DFT results

r2SCAN meta-GGA gives the (101̄1) surface plane of Y₃IrO₆ (R3̄, no. 148) (half a plane of Ir termination above O and O) a γ_surf of 1.7 J m⁻².

r2SCAN meta-GGA gives the (001) surface plane of Pb₂LaCu₃O₇ (Pmmm, no. 47) (remark: perhaps lowered by a distortion) a γ_surf of 0.6 J m⁻².

HSE06 hybrid DFT predicts that the (100) surface plane of ZrTiSi₄ (Pmma, no. 51) (3.6 Å thick film) (remark: doubtful: it includes the strain energy of another functional's geometry) has a γ_surf of 1.7 J m⁻².

r2SCAN meta-GGA gives the (013) surface plane of BaPdGa (Pnma, no. 62) a γ_surf of 0.6 J m⁻².